MgRh$_2$S$_4$ [No. 227] was studied in HSE, where its computed electronic band gap equals 2.17 eV.
Within r²SCAN, CsYSnCl$_6$ [No. 149] ((0001) biaxial strain, ε = -1.5%) is found to have a computed electronic band gap of 4.30 eV.
TaV$_2$Mo$_2$ [No. 166] was studied in r²SCAN, where its computed electronic band gap equals 0.00 eV.
Within MS2, SbSeI [Pnma] is found to have a computed electronic band gap of 1.60 eV. Experimentally, SbSeI (Pnma) has a band gap of 1.66 eV (indirect).
MnFe$_2$I$_8$ [No. 12] was studied in HSE, where its computed electronic band gap equals 2.04 eV.
Within LAK, NbO$_2$ [No. 141] ((001) biaxial strain, ε = +3%) is found to have a computed electronic band gap of 0.00 eV. In experiments on unstrained NbO2 (I41/a), the band gap is 0.88 eV.
Within PBE0, pyrite-type ZnS$_2$ is found to have a computed electronic band gap of 3.20 eV. When ZnS2 (Pa-3) is measured, the band gap is 2.7 eV.
Within r2SCAN+SOC, VTaP$_2$ [No. 26] is found to have a computed electronic band gap of 0.00 eV.
VInF3 [Pm-3m] was studied in HSE, where its computed electronic band gap equals 2.31 eV.
Within r2SCAN+U, Ca$_2$NiIrO$_6$ [No. 12] is found to have a computed electronic band gap of 0.67 eV.
BaNi$_2$Pd$_3$ [No. 191] was studied in r²SCAN, where its computed electronic band gap equals 0.00 eV.
Within r2SCAN+D3(BJ)-ATM, MgAl$_2$O$_4$ [No. 63] (+2.25% uniaxial deformation along [100]) is found to have a computed electronic band gap of 5.99 eV.
A randomly mixed alloy of AlSbAs (25.5% As) [No. 216] was studied in HSE, where its computed electronic band gap equals 1.73 eV.
As5P3 [P1] (P1 order with 42% unlike pairs) was studied in MS2, where its computed electronic band gap equals 0.17 eV.
Within r2SCAN+rVV10+SOC, PdIn$_2$ [No. 140] ((100) biaxial strain, ε = +0.8%) is found to have a computed electronic band gap of 0.00 eV.
Cu2MoO4 [Fddd] was studied in HSE, where its computed electronic band gap equals 2.06 eV.